Calculated properties

| Formula | Symmetry | System | Method | Remark | Result | measured |
|---|---|---|---|---|---|---|
| CsSbTeO6 | P312 | - | r²SCAN | - | conduction-band effective mass parallel to the ab plane 0.44 m_e; electron effective mass along [001] 0.94 m_e | - |
| Ba2Sr4Bi3O2 | I4/mmm | - | r2SCAN+rVV10 | - | bare conduction-electron plasma energy Ep 1.81 eV; lowest unscreened intraband plasma energy over electric-field directions 0.75 eV; lowest plasmon energy 1.15 eV; extent of the optically clear region above the plasmon energy 1.08 eV; αs (opaque sample) 73 %; T_lum (film thickness 10 nm) 76 % | - |
| YScAg2 | P4/mmm | - | r²SCAN | - | single-crystal elastic constant C11 107 GPa; single-crystal elastic constant C12 61.5 GPa; single-crystal elastic constant C13 66.1 GPa; single-crystal elastic constant C33 115 GPa; single-crystal elastic constant C44 35.6 GPa; single-crystal elastic constant C66 39.3 GPa | - |
| CuAuSeS3 | P21/m | - | r²SCAN | - | electron density-of-states effective mass 1.2 m_e; conduction-band effective DOS at room temperature 3.3e+19 cm^-3; gap to the next-higher conduction band 0.70 eV; hole effective mass 1.0 m_e; hole DOS mass mdh 2.5 m_e; valence band effective density of states Nv at room temperature 1e+20 cm^-3 | - |
| Pb6CdTe7 | I4/mmm | - | GGA-PBEsol | - | cell volume per atom 32 Å3/atom | - |
| NaCaRhCl6 | P-31c | - | r2SCAN+rVV10 | - | ΔHf -1.8 eV atom⁻¹ | - |
| Ni4GeP | Pnma | - | r²SCAN | - | cell volume per atom 11 Å3/atom | - |
| BaSrCa2Sb2O | I4mm | - | r2SCAN and r2SCAN+rVV10 | signs depend on the cell's orientation | ionic Pockels tensor component r13^ion -2.08 pm/V; ionic Pockels tensor component r51^ion -0.62 pm/V; ionic Pockels tensor component r33^ion 1.67 pm/V | - |
| C17H17N3O2 | P-1 | - | r2SCAN+rVV10 | - | hull distance 280 meV atom⁻¹; energy of cohesion 4.93 eV atom⁻¹; crystallographic density Dx 1.41 g cm⁻³ | - |
| ScAl2Ga2N5 | Imm2 | - | r²SCAN | - | lowest optical phonon frequency at Γ (imaginary shown as negative) 116.0 cm-1 | - |
| Ba3CdTa2O9 | P-3m1 | Ho on Cd's site, in the growth that favours it most | r2SCAN with HSE06 band edges | further charges may be stable | charge-state +1 formation energy (EF at the VB maximum) -3.41 eV | - |
| NaCdBi | P63mc | - | r2SCAN+rVV10 | - | Fermi-level density of states g(EF) in the presence of SOC 0.03 per eV per atom | - |
| Cs2RbCeCl6 | Fm-3m | - | HSE | - | calculated electronic band gap 4.5 eV | - |
| Zr3N4 | R-3m | - | HISS | - | calculated smallest direct gap 2.598 eV | Zr3N4 (cubic (c-Zr3N4), I-43d): band gap = 1.6 eV |
| Ta2NbMo5 | I4/mmm | Ti substituting for Nb, substitution level 1/4 | r²SCAN | - | substitution energy E_sub 0.1 eV | - |
| C8H5ClN2O | P21/c | - | r2SCAN+rVV10 | - | cell volume per atom 10 Å3/atom | - |
| BiCdS2Br | C2/m | Cd on the Bi site | r2SCAN with HSE06 band edges | - | ZPL energy for electron capture by the 0 charge state 2.07 eV; E_rel (e⁻ capture at q = 0) 0.78 eV; average phonon energy for electron capture in charge state 0 24 meV; lower bound on the HR factor for electron capture at charge 0 32.2; classical ΔEb for nonradiative electron capture at charge 0 0.53 eV; photoluminescence peak energy for radiative recombination of a conduction-band electron with the defect in charge state 0 1.29 eV | - |
| Ba5Bi2Te2S6 | P-3m1 | - | r2SCAN+rVV10 | - | ΔHf -1.7 eV atom⁻¹ | - |
| Na4PmTb3Te8 | R-3m | - | r2SCAN+rVV10 shifted to the HSE06 gap | 4f levels left out | calculated onset energy in excess of the band gap Eg 1.03 eV; E_onset (direct absorption, α = 10/μm) 2.83 eV; optical absorption coefficient for vertical transitions at a wavelength of 589 nm 0.050 per μm; η_max of an ideal 0.5 μm thick solar cell (direct transitions only) 5.9 % | - |
| Ag3VSe4 | P-43m | - | r2SCAN and r2SCAN+rVV10 | - | electronic contribution to the dielectric constant 6.24; phonon contribution to the static permittivity 0.59; real part of the refractive index 2.50; birefringence magnitude 0.000; sub-bandgap reflectance 0.183; αel 34.2 Å³ per formula unit | - |
| Zr2TiSiO8 | C222 | - | r²SCAN | doubtful | electron band mass 1.32 m_e | - |
| epsilon-Co3N | - | - | r²SCAN | - | elastic compliance sum S11 + S12 at 0 K 3.32 1/TPa; 0 K compliance matrix element S13 -1.51 1/TPa; 0 K compliance matrix element S33 4.58 1/TPa | - |
| V4NiPd | Cmmm | +1.5% isotropic strain within the (001) plane | r²SCAN | - | a-axis length 4.026 Å; b 12.25 Å; c lattice constant 3.166 Å; crystallographic density Dx 7.845 g cm⁻³; average distance from each atom to its closest neighbor 2.561 Å; minimum first-shell distance around V 2.561 Å | - |
| Ba2Ru3O8 | C2/m | - | MGGAC | - | mean density of states in a window of roughly ±0.4 eV centred on EF 0.606 states/eV per atom | - |